Simulation summary

monoclinic N4 Nb1 Ta3 (space group C2/c) | r²SCAN | conventional cell volume: 340.8 Å³ | number of formula units Z: 4 | volume per atom: 10.65 Å³
rocksalt silver chloride | GGA-PBEsol | cell volume: 160.2 Å³ | number of atoms in the cell: 8
hexagonal Al1 Bi2 O6 Sc1 (space group P-6m2) | GGA-PBEsol | unit cell volume (10 atoms): 136.5 Å³
orthorhombic Mg1 Te3 Zn2 (space group Pmm2) | GGA-PBE | unit cell volume: 373.5 Å³ | number of formula units Z: 2
tetragonal Au2 Bi1 Sr2 (space group P4/mbm) | r²SCAN | unit cell volume: 286.7 Å³ | number of atoms in the cell: 10 | volume per atom: 28.67 Å³
Al2BiAs (space group I-42d) | r2SCAN+rVV10 | unit cell volume: 429.4 Å³ | number of atoms in the cell: 16 | volume per atom: 26.84 Å³
orthorhombic Tl$_{2}$AlF$_{5}$·H$_{2}$O (space group Cmcm) | r²SCAN | volume of the unit cell (44 atoms): 607.6 Å³ | volume per atom: 13.81 Å³
tetragonal Ag1 Ba1 O6 Sb1 Sr1 (space group I-4) | PBEsol+D3(BJ) | conventional cell volume (Z = 2): 275.0 Å³
HfGe5N4O6 (space group Cm) | r2SCAN+rVV10 | cell volume (Z = 2): 354.8 Å³
HfZrO4 (space group P-4m2) | SCAN+rVV10 | conventional cell volume (6 atoms): 66.04 Å³
orthorhombic Ag2 Hg1 S4 Sn1 (space group Pmn2$_{1}$) | GGA-PBE | conventional cell volume (16 atoms): 406.7 Å³
tetragonal Ag1 Ba5 Zn4 (space group P4/mmm) | GGA-PBEsol | volume of the unit cell (Z = 1): 317.6 Å³